| Compound | Symmetry | System | Method | Remark | Result | observed |
|---|---|---|---|---|---|---|
| Ni3S4 | Fd-3m | - | r2SCAN, with independent particles | - | imaginary part of the film's refractive index at 365 nm 2.34; film refractive index at 365 nm 1.71 | - |
| VWMo2 | P4/mmm | - | DFT-r2SCAN | - | ε_2 at 0.5 eV excluding the intraband (Drude) term 25; ε_2 at 0.75 eV excluding the intraband (Drude) term 25; ε_2 at 1 eV excluding the intraband (Drude) term 35; ε_2 at 1.25 eV excluding the intraband (Drude) term 37; ε_2 at 1.5 eV excluding the intraband (Drude) term 32; ε_2 at 2 eV excluding the intraband (Drude) term 26 | - |
| Sc3Ru2Au | Cmmm | - | r2SCAN-L | doubtful: it includes the strain energy of another functional's geometry | ΔE_f -0.69 eV/atom | - |
| TaRhSi | Pnma | - | DFT-r2SCAN | - | ε_2 at 0.5 eV excluding the intraband (Drude) term 36; ε_2 at 0.75 eV excluding the intraband (Drude) term 30; ε_2 at 1 eV excluding the intraband (Drude) term 34; ε_2 at 1.25 eV excluding the intraband (Drude) term 29; ε_2 at 1.5 eV excluding the intraband (Drude) term 33; ε_2 at 2 eV excluding the intraband (Drude) term 27 | - |
| CsK3Au2Bi2 | Pm | - | DFT-r2SCAN | doubtful | static k value 13.7 | - |
| SrAu2GeO4 | I222 | -1% uniaxial strain along [010] | revPBE0 | - | calculated minimum direct band gap 2.907 eV | - |
| BaScTe3 | Pnma | - | r2SCAN+rVV10 | - | DOS-weighted average of E − E_F over occupied Te 5p states -1.67 eV | - |
| BaInN | C2/m | - | r2SCAN+rVV10 | - | (ρλ)_max (worst transport axis) 138 ×10⁻¹⁶ Ω m² | - |
| Y2Si(PO4)2(P2O7) | P21212 | - | DFT-r2SCAN | - | powder d_eff 0.17 pm/V; largest nonlinear optical coefficient d with fundamental and second harmonic polarised in the same direction 0.23 pm/V; Miller's delta 0.048 pm/V | - |
| LiReO4 | P-1 | - | DFT-r2SCAN | - | average QTAIM charge of Li 0.92 e; average QTAIM charge of Re 2.96 e; average QTAIM charge of O -0.97 e | - |
| Y3Au2Al4 | C2/m | - | DFT-r2SCAN | metallic, and in good metals electrons carry most of the heat | Pugh's ductility index (B/G) 1.55; longitudinal sound velocity 4.96 km s⁻¹; v_t 2.92 km s⁻¹; average speed of sound 3.23 km s⁻¹; Debye temperature θ_D 348 K; minimum lattice thermal conductivity 0.78 W/(m·K) | - |
| Sr5SiSb2 | Pnma | - | r2SCAN+rVV10 | - | Pugh's ductility index (B/G) 1.43; longitudinal sound velocity 3.76 km s⁻¹; v_t 2.26 km s⁻¹; average speed of sound 2.50 km s⁻¹; Debye temperature θ_D 227 K; minimum lattice thermal conductivity 0.43 W/(m·K) | - |
| Rb2TeSe4 | C2/m | - | HSE06 + spin-orbit coupling | - | undoped Seebeck coefficient along the best-conducting direction at 900 K -780 uV/K; intrinsic S at T = 900 K along the principal axis with the second-largest σ 694 uV/K; intrinsic Seebeck coefficient along the least conductive principal axis at 900 K 259 uV/K | - |
| Bi2MnFeO6 | P1 | - | DFT-r2SCAN | not an altermagnet | transport spin polarization for the optimal current direction 0.00 %; largest altermagnetic splitting between spin-up and spin-down bands 0.00 eV; average AM spin splitting 0.000 eV | - |
| Fe2SiO4 | Pnma | - | r2SCAN+U | - | energy above the convex hull 0.0 meV/atom; ρ 4.37 g/cm³ | density 4.3928 g/cm³ (olivine, 298 K, X-ray diffraction) |
| AgAu3InGa | P21/m | - | DFT-r2SCAN | - | (ρλ)_max (worst transport axis) 15.5 ×10⁻¹⁶ Ω m² | - |
| Ta9VO25 | I-4 | H interstitial (H_i), under the most favorable growth conditions for the defect | r2SCAN with HSE06 band edges | further charges may be stable | defect formation energy at the valence band maximum (q = +1) -2.46 eV | - |
| scheelite-type ZrSiO4 | - | substitutional Nb on the Zr site (Nb_Zr) | r2SCAN with HSE06 band edges | - | trap level E_t − E_v (+/0) 3.35 eV; trap depth E_c − E_t (+/0) 2.63 eV; trap level E_t − E_v (0/-) 5.56 eV | - |
| ordered Cd0.5Zn0.5Se | I-42d | 300 K | r2SCAN+rVV10 | - | κ_L along a 5.8 W/(m·K); lattice thermal conductivity along the b axis 5.8 W/(m·K); κ_lat (c axis) 5.3 W/(m·K) | - |
| Ca2RhSi2 | C2/m | - | DFT-r2SCAN | - | K_0 68 GPa | - |
| Sr2Rh2As | C2/c | - | DFT-r2SCAN | - | unscreened Drude plasma energy 1.69 eV; minimum unscreened ħω_p over polarizations 1.16 eV; lowest-energy plasmon 11.20 eV; solar absorptance of an opaque sample 50 %; daylight transmission at 10 nm thickness 32 %; bandwidth of hyperbolic dispersion 0.00 eV | - |
| CsRbLa2O4 | P-6m2 | - | DFT-PBEsol | - | K_0 71 GPa | - |
| Ca6HfO8 | Fm-3m | Hf self-interstitial (Hf_i) | DFT-HSE06 | further charges may be stable | trap level E_t − E_v (0/-) 5.71 eV; trap depth E_c − E_t (0/-) 0.14 eV | - |
| LiSn4Se8 | R-3m | - | DFT-r2SCAN | - | ρ 5.50 g/cm³; energy relative to competing phases 22 meV/atom; cohesive energy (E_coh) 3.21 eV/atom; Fermi-level density of states 0.19 per eV per atom | - |